Computed values

Mg2As2O7 (P-1, no. 2) | DFT (r2SCAN) | volume of the conventional unit cell 260.8 Å³ | number of formula units Z 2